According to r2SCAN with HSE06 band edges, a native Ti interstitial in hexagonal ZnTiO3 (remark: further charges may be stable) has a number of unpaired electrons (q = +4) of 0.00, a number of unpaired electrons (q = +3) of 1 and a number of unpaired electrons (q = +2) of 0.00. At the r2SCAN+rVV10 level, La3SbP2 in Immm shows a Fermi-level density of states of 0.057 per eV per atom. At the r2SCAN level, ZrTiCu2 in P4/mmm shows a Fermi-level density of states of 0.52 per eV per atom. At the r2SCAN level, Y2WO6 in P212121 (at T = 300 K) shows a lattice heat conductivity of 3.3 W/(m·K), a lattice thermal conductivity κ_l in the absence of isotopic disorder of 3.4 W/(m·K), a lattice thermal conductivity κ_L for 100 nm grains of 2.3 W/(m·K), a thermal diffusivity α (lattice only) of 1.4 mm²/s, a heat capacity at constant volume (C_v) of 2.44 MJ/(m³ K) and a specific-heat-weighted anharmonic phonon linewidth in percent of frequency of 2.4. At the r2SCAN level, FeOs4AlB2 in P-6m2 shows a V/N of 12.0 Å³/atom. At the PBEsol level, the (110) surface of MgRh2Al in P4/mmm (4.2 Å film) shows a surface energy σ of 2.08 J/m2. According to r2SCAN, Bi2ZnO4 in P42/mbc has a mean Bader effective charge Q_B of Bi of 1.78 e, a mean Bader effective charge Q_B of Zn of 1.38 e and a mean Bader effective charge Q_B of O of -1.23 e. At the r2SCAN + SOC level, free holes in Mg2HfZrN4 in P2/m shows a S at carrier concentration 1e+18 cm⁻³ and T = 300 K of 587 μV K⁻¹, a S at carrier concentration 1e+19 cm⁻³ and T = 300 K of 394 μV K⁻¹, a S at carrier concentration 1e+20 cm⁻³ and T = 300 K of 225 μV K⁻¹ and a S at carrier concentration 1e+21 cm⁻³ and T = 300 K of 81 μV K⁻¹. At the r2SCAN+U level, trirutile-type LiV2F6 shows an imaginary dielectric function ε_2 (interband only) at 0.5 eV of 1.3, an imaginary dielectric function ε_2 (interband only) at 0.75 eV of 0.11, an imaginary dielectric function ε_2 (interband only) at 1 eV of 1.8, an imaginary dielectric function ε_2 (interband only) at 1.25 eV of 0.70, an imaginary dielectric function ε_2 (interband only) at 1.5 eV of 0.04 and an imaginary dielectric function ε_2 (interband only) at 2 eV of 0.00. At the r2SCAN+rVV10 level, MnOSe in Pnma shows an energy above the ground-state hull of 141 meV/atom, a cohesive energy E_c of 4.27 eV atom⁻¹ and a mass per unit volume of 5.31 g/cm3. According to PBEsol, orthorhombic BeSiN2 in Pna21 (uniaxially strained by -1.6% along [010]) has a minimum optical phonon frequency ω_min at the Γ point (imaginary modes negative) of 288.6 1/cm, an average high-frequency dielectric constant of 4.599 and a polarization-averaged long-wavelength refractive index of 2.144. At the r2SCAN level, YPd2Au4 in I4/mmm shows a magnetic moment per atom of 0.00 μ_B/atom.